Simulation summary

PBE gives rhombohedral KIO₃ a volume of the conventional unit cell (hexagonal axes) of 286.1 Å³, a number of atoms in the cell of 15 and a volume per atom of 19.07 Å³.